DFT results

Q: What does r2SCAN + spin-orbit coupling give for holes in Sn4GeSe5 (I4) (remark: The undoped crystal's own electrons and holes change the coefficient by 10 μV/K or more up to 10¹⁹ per cm³ at 600 K and up to 10²⁰ at 900 K, and the second set's often at heavier doping and lower temperature too. Those values hang on the gap, and on giving electrons and holes the same relaxation time. r2SCAN usually makes a gap too narrow. HSE06 gives these bands a gap of 0.34 eV)?
A: The thermopower S with 1e+18 carriers/cm³ at 300 K is 421 μV/K, the thermopower S with 1e+19 carriers/cm³ at 300 K is 239 μV/K, the thermopower S with 1e+20 carriers/cm³ at 300 K is 101 μV/K and the thermopower S with 1e+21 carriers/cm³ at 300 K is 40 μV/K.

Task: estimate the r2SCAN + spin-orbit coupling result for positive charge carriers (holes) in GaInAg2O4 (P-3m1) (remark: The undoped crystal's own electrons and holes change the coefficient by 10 μV/K or more up to 10¹⁸ per cm³ at 600 K and up to 10¹⁹ at 900 K, and the second set's often at heavier doping and lower temperature too. Those values, of which some even have their sign reversed, hang on the gap, and on giving electrons and holes the same relaxation time. r2SCAN usually makes a gap too narrow. HSE06 gives these bands a gap of 1.74 eV).
Answer: thermopower S with 1e+18 carriers/cm³ at 300 K 768 μV/K, thermopower S with 1e+19 carriers/cm³ at 300 K 570 μV/K, thermopower S with 1e+20 carriers/cm³ at 300 K 372 μV/K and thermopower S with 1e+21 carriers/cm³ at 300 K 179 μV/K